Calculated properties

Q: What does r2SCAN+D3(BJ)-ATM give for ordered Sn0.5Ge0.5O2 (space group Pc)?
A: The unit cell volume is 188.9 Å³ and the number of atoms in the cell is 12.

Task: estimate the DFT (LDA) result for K2SrPbSi2O7 (space group P3).
Answer: unit cell volume 203.6 Å³, number of atoms in the cell 13 and volume per atom 15.66 Å³